Crystal	Space group	Theory	Reuss-averaged bulk modulus at 300 K from r2SCAN with a Hubbard U correction [GPa]
Ta₂Ni₂Mg₂O₉	P3̄c1, #165	r2SCAN+U, Reuss's bound at 300 K	170.9